First-principles data

[r2SCAN+U] Na2Li2NiF6 [#162]: total magnetic moment per atom = 0.2 μ_B/atom
[DFT (r2SCAN)] EuCoOSe [#186]: total magnetic moment per atom = 1.0 μ_B/atom
[DFT (r2SCAN)] FeAl2 [#227]: total magnetic moment per atom = 0.0 μ_B/atom
[hybrid DFT (HSE06)] ZrAl2Mn3 [#123]: total magnetic moment per atom = 1.9 μ_B/atom
[DFT (r2SCAN)] Co4Al5Si [#12]: total magnetic moment per atom = 0.0 μ_B/atom
[WC] B2 MnPd [#221], -3% biaxial strain parallel to (111), zero out-of-plane strain (remark: not the ground state): total magnetic moment per atom = 2.1 μ_B/atom
[r2SCAN+rVV10] UHf3Se8 [#12]: total magnetic moment per atom = 0.0 μ_B/atom
[DFT (r2SCAN)] LiRu2(P2O7)2 [P-1]: total magnetic moment per atom = 0.1 μ_B/atom
[DFT (r2SCAN)] Fe9Sn5 [P-6m2]: total magnetic moment per atom = 1.6 μ_B/atom
[r2SCAN+U] Ba2V3HP6O22 [#2]: total magnetic moment per atom = 0.2 μ_B/atom
[DFT (r2SCAN)] Ti2CrCo [#225] (remark: doubtful): total magnetic moment per atom = 0.6 μ_B/atom
[hybrid DFT (HSE06)] B20 RuGe: total magnetic moment per atom = 0.0 μ_B/atom
[DFT (r2SCAN)] LiPdBe4 [F-43m]: total magnetic moment per atom = 0.0 μ_B/atom
[DFT (r2SCAN)] La6PaO12 [#148]: total magnetic moment per atom = 0.1 μ_B/atom
[DFT (r2SCAN)] CsGaO2 [#227]: total magnetic moment per atom = 0.0 μ_B/atom
[r2SCAN+rVV10] Rb2AgU3S8 [#8]: total magnetic moment per atom = 0.4 μ_B/atom